Simulation summary

At the r²SCAN+rVV10 level, melt-quenched amorphous Al–Hf–Si–La–O (20.1 at.% Al, 9.7 at.% Hf, 4.5 at.% Si, 3 at.% La and 62.8 at.% O) (remark: a learned potential made the glass) shows a vibrational entropy at 300 K of 1.97 k_B per atom and a zero-point energy of 83.2 meV/atom.
According to r²SCAN+rVV10, melt-quenched amorphous Zr–Al–Sr–La–O–N (25.9 at.% Zr, 6.9 at.% Al, 5.7 at.% Sr, 2 at.% La, 36.9 at.% O and 22.6 at.% N) (remark: a learned potential made the glass) has a vibrational entropy at 300 K of 2.35 k_B per atom and a zero-point energy of 68.6 meV/atom.
According to r²SCAN+rVV10, melt-quenched amorphous Si–Ca–O–N (36.6 at.% Si, 2.8 at.% Ca, 29.7 at.% O and 30.9 at.% N) (remark: a learned potential made the glass) has a vibrational entropy at 300 K of 1.44 k_B per atom and a zero-point energy of 106 meV/atom.
At the r²SCAN+rVV10 level, melt-quenched amorphous Si–Al–Zr–O (18.9 at.% Si, 14.3 at.% Al, 2.5 at.% Zr and 64.3 at.% O) (remark: a learned potential made the glass) shows a vibrational entropy at 300 K of 1.72 k_B per atom and a zero-point energy of 96.9 meV/atom.
According to r²SCAN+rVV10, melt-quenched amorphous SiB1.15C0.35 (2.492 g/cm3) (remark: a learned potential made the glass) has a vibrational entropy at 300 K of 1.50 k_B per atom and a zero-point energy of 94.7 meV/atom.
At the r²SCAN+rVV10 level, melt-quenched amorphous Al–Ge–Si–O (20.2 at.% Al, 14.7 at.% Ge, 1.8 at.% Si and 63.3 at.% O) (remark: a learned potential made the glass) shows a vibrational entropy at 300 K of 1.83 k_B per atom and a zero-point energy of 86.8 meV/atom.
At the r²SCAN+rVV10 level, melt-quenched amorphous Hf–Te–O (14 at.% Hf, 19.3 at.% Te and 66.7 at.% O) (remark: a learned potential made the glass) shows a vibrational entropy at 300 K of 2.73 k_B per atom and a zero-point energy of 64.4 meV/atom.
At the DFT (r2SCAN) level, amorphous Ni42W35B15P8 (remark: a learned potential made the glass) shows a vibrational entropy at 300 K of 3.48 k_B per atom and a zero-point energy of 43.8 meV/atom.
At the DFT (r2SCAN) level, B23Co66P11 metallic glass (remark: a learned potential made the glass) shows a vibrational entropy at 300 K of 2.78 k_B per atom and a zero-point energy of 53.9 meV/atom.
According to r²SCAN+rVV10, melt-quenched amorphous SiC1.128 (2.406 g/cm3) (remark: a learned potential made the glass; the glass is under strong stress) has a vibrational entropy at 300 K of 1.36 k_B per atom and a zero-point energy of 98.0 meV/atom.
According to r²SCAN+rVV10, amorphous GeS (remark: a learned potential made the glass) has a vibrational entropy at 300 K of 3.98 k_B per atom and a zero-point energy of 36.0 meV/atom.
At the r²SCAN+rVV10 level, melt-quenched amorphous Si–Mg–O (31.5 at.% Si, 2.7 at.% Mg and 65.8 at.% O) (remark: a learned potential made the glass; the cells have voids) shows a vibrational entropy at 300 K of 1.70 k_B per atom and a zero-point energy of 103 meV/atom.